KTiO(OH)$_{3}$ (R-3c) by DFT-HSE06 -> volume of the conventional unit cell (hexagonal axes) 1482 Å³, number of atoms in the cell 108, volume per atom 13.72 Å³
AlBiO$_{4}$ (Cmmm) by PET-MAD-S 1.6+D3(BJ) (machine-learned potential) -> volume of the conventional unit cell (12 atoms) 133.3 Å³
In$_{2}$Ga$_{3}$N$_{5}$ (R-3m) by DFT-PBEsol -> volume of the conventional unit cell (hexagonal axes) 320.2 Å³, number of formula units Z 3
CuCdOCl (R3m) by DFT-r2SCAN -> volume of the conventional unit cell (hexagonal axes) 223.9 Å³, number of formula units Z 3
Lu$_{2}$Bi$_{2}$AsCl (P3m1) by r2SCAN+rVV10 -> volume of the conventional unit cell 338.3 Å³, number of formula units Z 2
IrBi2 (C2/m) by DFT-PBEsol -> volume of the conventional unit cell 302.2 Å³, number of formula units Z 4, volume per atom 25.18 Å³
iridium monoboride (P-6m2) by SCAN -> volume of the conventional unit cell 21.03 Å³, number of atoms in the cell 2
In3S4 (R-3m) by r2SCAN+rVV10 -> volume of the conventional unit cell (hexagonal axes, 21 atoms) 466.2 Å³
Sc$_{3}$IrCuNiAl$_{3}$ (P-62m) by SOGGA -> volume of the conventional unit cell 295.4 Å³, number of formula units Z 2
Si6CSn2Ge3 (C2) by DFT-HSE06 -> volume of the conventional unit cell (Z = 2) 493.9 Å³, volume per atom 20.58 Å³
Pt$_{2}$CuGa (P4/mmm) by AM05 -> volume of the conventional unit cell (4 atoms) 54.86 Å³
CoNiAl$_{6}$ (Pmc2$_{1}$) by DFT-r2SCAN -> volume of the conventional unit cell (Z = 2) 227.4 Å³
TlSb$_{2}$O$_{6}$ (P-31m) by DFT-r2SCAN -> volume of the conventional unit cell 127.4 Å³, number of formula units Z 1
gallium(III) antimonide by DFT-r2SCAN -> volume of the conventional unit cell (Z = 4) 230.9 Å³
La$_{2}$ScCl$_{9}$ (P6$_{3}$) by DFT-HSE06 -> volume of the conventional unit cell (24 atoms) 738.5 Å³
BaRhIrGa$_{2}$ (I-4m2) by DFT-r2SCAN -> volume of the conventional unit cell 206.7 Å³, number of atoms in the cell 10, volume per atom 20.67 Å³
CsInBiH (P3m1) by DFT-HSE06 -> volume of the conventional unit cell (4 atoms) 135.4 Å³, volume per atom 33.84 Å³
Nb2VMo (Fm-3m) by TPSS -> volume of the conventional unit cell 257.9 Å³, number of atoms in the cell 16
Ti$_{2}$Fe (I4/mmm) by DFT-r2SCAN -> volume of the conventional unit cell (Z = 2) 84.30 Å³, volume per atom 14.05 Å³
Zr3S2Te4 (P3m1) by rVV10 -> volume of the conventional unit cell (Z = 1) 257.3 Å³, volume per atom 28.59 Å³
NaIn$_{4}$SnSb$_{3}$ (P-43m) by r2SCAN+rVV10 -> volume of the conventional unit cell 293.3 Å³, number of atoms in the cell 9, volume per atom 32.59 Å³
BeSiF$_{6}$ (Imm2) by DFT-r2SCAN -> volume of the conventional unit cell 181.0 Å³, number of formula units Z 2
RhIrAs (F-43m) by r2SCANh -> volume of the conventional unit cell 183.8 Å³, number of atoms in the cell 12
HfSiC$_{2}$ (R3m) by MACE-MPA-0+D3(BJ) (machine-learned potential) -> volume of the conventional unit cell (hexagonal axes) 157.7 Å³, number of formula units Z 3